Formula & Space group & Case & Functional & Anion-site hydrogen adsorption energy ΔE$_{ads}$ [eV] \\
\hline
Ti$_{3}$GaO$_{8}$ & #2 & (201) facet, on: anion & r2SCAN+U & -1.50 \\